DFT results

We ran r2SCAN on Ba<sub>4</sub>Ga<sub>3</sub>Sn (Pmm2, no. 25) and found that its conventional cell volume is 294.3 Å³ and its number of atoms in the cell is 8.
We ran r2SCAN on RhV<sub>3</sub>S<sub>4</sub> (C2/m, no. 12) and found that its conventional cell volume is 247.7 Å³ and its number of formula units Z is 2.
When Ag7Ni2 (Fmmm) is calculated with r2SCAN, the conventional cell volume (36 atoms) is 566.7 Å³.
When Pb<sub>2</sub>PaO<sub>4</sub>Cl (P4/mmm, no. 123) is calculated with r2SCAN+rVV10, the conventional cell volume (Z = 1) is 135.5 Å³ and the volume per atom is 16.94 Å³.
We ran HSE06 on Ga3AlO6 (P-1) and found that its conventional cell volume is 203.6 Å³ and its number of atoms in the cell is 20.
We ran r2SCAN on Tc3O8 (Cmmm) and found that its conventional cell volume is 281.6 Å³ and its number of formula units Z is 2.
When CeTiGe<sub>2</sub> (P4/mmm, no. 123) is calculated with r2SCAN, the conventional cell volume (8 atoms) is 171.1 Å³.
We ran r2SCAN on IrGe (Pnma, no. 62) and found that its conventional cell volume (Z = 4) is 125.0 Å³.
When MgLa<sub>2</sub>HfO<sub>6</sub> (R-3, no. 148) is calculated with MACE-MPA-0 (machine-learned potential), the conventional cell volume (hexagonal axes) is 398.7 Å³, the number of atoms in the cell is 30 and the volume per atom is 13.29 Å³.
We ran r2SCAN on Ni2HfGe (Cmcm) and found that its conventional cell volume (16 atoms) is 224.0 Å³.
We ran r2SCAN on Co<sub>4</sub>Zn (I4/m, no. 87) and found that its conventional cell volume (10 atoms) is 112.5 Å³.
When BaPrNi<sub>2</sub>O<sub>6</sub> (R-3, no. 148) is calculated with r2SCAN, the conventional cell volume (hexagonal axes, Z = 6) is 719.4 Å³.
We ran MACE-MPA-0 (machine-learned potential) on MgZnS2 (R3m) and found that its conventional cell volume (hexagonal axes) is 260.4 Å³ and its number of formula units Z is 3.
When Sc<sub>2</sub>AsSe (Pmmn, no. 59) is calculated with PET-MAD-S 1.6 (machine-learned potential), the conventional cell volume (8 atoms) is 164.0 Å³.
When TiTe2S (P21/m) is calculated with r2SCAN+D3(BJ)-ATM, the conventional cell volume is 192.8 Å³ and the number of atoms in the cell is 8.
When RbCoTiS<sub>3</sub> (P2<sub>1</sub>/m, no. 11) is calculated with r2SCAN, the conventional cell volume is 260.4 Å³ and the number of formula units Z is 2.
When In<sub>2</sub>Ga<sub>2</sub>N<sub>3</sub>As (Cm, no. 8) is calculated with PBEsol, the conventional cell volume (Z = 2) is 254.2 Å³ and the volume per atom is 15.89 Å³.
We ran PBEsol on BeCdSi<sub>2</sub>P<sub>4</sub> (I-4, no. 82) and found that its conventional cell volume is 298.3 Å³ and its number of atoms in the cell is 16.
When PbGe11 (C222) is calculated with GFN1-xTB (tight binding), the conventional cell volume is 612.9 Å³ and the number of formula units Z is 2.
We ran r2SCAN on InTaSe<sub>2</sub> (P-6m2, no. 187) and found that its conventional cell volume is 95.48 Å³ and its number of formula units Z is 1.
We ran PET-OMat-S (machine-learned potential) on CrNiTi<sub>2</sub>O<sub>6</sub> (R3, no. 146) (remark: not the ground state) and found that its conventional cell volume (hexagonal axes, 30 atoms) is 320.5 Å³ and its volume per atom is 10.68 Å³.
When Hf<sub>3</sub>Sn (Pm-3m, no. 221) is calculated with HSE06, the conventional cell volume (4 atoms) is 85.75 Å³.
When Sc<sub>3</sub>Al<sub>2</sub>N<sub>5</sub> (Immm, no. 71) is calculated with PET-OMat-S (machine-learned potential), the conventional cell volume is 207.0 Å³, the number of atoms in the cell is 20 and the volume per atom is 10.35 Å³.
We ran MACE-MPA-0 (machine-learned potential) on Co<sub>5</sub>Ga (Cmmm, no. 65) and found that its conventional cell volume is 137.0 Å³, its number of formula units Z is 2 and its volume per atom is 11.42 Å³.